Simulation summary

Calculations on GaAu2Mg3Y3 in P-62m, no. 189 with r2SCAN yield an elastic constant (C11) of 97.5 GPa, an elastic constant (C12) of 41.8 GPa, an elastic constant (C13) of 74.0 GPa, an elastic constant (C33) of 73.6 GPa and an elastic constant (C44) of 52.5 GPa.